DFT results

| compound | space group | theory | result |
|---|---|---|---|
| Pd2PtNi3 | R-3m | EAM (force field) | unit cell volume (hexagonal axes, Z = 6) 460.3 Å³; volume per atom 12.79 Å³ |
| Mo2CoB2 | Immm, orthorhombic | r2SCAN+SOC | unit cell volume 101.3 Å³; number of atoms in the cell 10; volume per atom 10.13 Å³ |
| ilmenite-type ZnSiO3 | R-3 | r2SCAN | unit cell volume (hexagonal axes, Z = 6) 268.9 Å³ |
| NbRuAl | P-6m2, hexagonal | PBEsol | unit cell volume (Z = 1) 45.87 Å³ |
| Ti2Rh2Co2ZnAl | Imma, orthorhombic | PBEsol | unit cell volume (Z = 4) 408.9 Å³ |
| CrOF | Pmmn, orthorhombic | r2SCAN+rVV10 | unit cell volume 64.02 Å³; number of atoms in the cell 6 |
| CrB-type vanadium monoboride | - | r2SCAN | unit cell volume 71.76 Å³; number of atoms in the cell 8 |
| CrSnF6 | R-3, rhombohedral | SevenNet-l3i5 (machine-learned potential) | unit cell volume (hexagonal axes, 24 atoms) 368.9 Å³ |
| B2SbN | P-4m2, tetragonal | PBEsol | unit cell volume (Z = 1) 47.08 Å³; volume per atom 11.77 Å³ |
| Ba4SO3 | P-43m, cubic | PBEsol | unit cell volume (Z = 1) 230.4 Å³; volume per atom 28.81 Å³ |
| wurtzite aluminum antimonide | - | AM05 | unit cell volume (4 atoms) 118.7 Å³; volume per atom 29.68 Å³ |
| Th2Al | I4/mcm, tetragonal | r2SCAN | unit cell volume (12 atoms) 338.5 Å³ |
| K2TeCl4 | I4/mmm | PBEsol | unit cell volume 428.5 Å³; number of atoms in the cell 14; volume per atom 30.60 Å³ |
| NbWSi4 | P4/mmm, tetragonal | PBE | unit cell volume (Z = 1) 85.37 Å³; volume per atom 14.23 Å³ |
| potassium azide | P4/mmm, tetragonal | PBEsol | unit cell volume 67.83 Å³; number of atoms in the cell 4; volume per atom 16.96 Å³ |
| Ni6In2N | Fm-3m, cubic | SOGGA | unit cell volume (36 atoms) 418.4 Å³ |
| Li4BeO3 | P-1, triclinic | r2SCAN | unit cell volume 132.0 Å³; number of formula units Z 2; volume per atom 8.250 Å³ |
| HfTiO4 | Cmmm | PET-OMat-S (machine-learned potential) | unit cell volume 140.2 Å³; number of atoms in the cell 12 |
| TiH2Se3 | P2_1, monoclinic | r2SCAN+D4 | unit cell volume (12 atoms) 268.7 Å³ |
| ReTiSe4 | Cmmm | r2SCAN | unit cell volume 259.7 Å³; number of atoms in the cell 12 |
| HfPt4Al | Amm2, orthorhombic | r2SCAN | unit cell volume (Z = 2) 187.9 Å³; volume per atom 15.66 Å³ |
| Ti3In | Pm-3n, cubic | r2SCAN | unit cell volume 144.6 Å³; number of formula units Z 2 |
| LiTaO3 | P4/mbm | PBE | unit cell volume (Z = 2) 116.1 Å³; volume per atom 11.61 Å³ |
| hexagonal Y2Ni17 | - | r2SCAN | unit cell volume (Z = 2) 465.5 Å³; volume per atom 12.25 Å³ |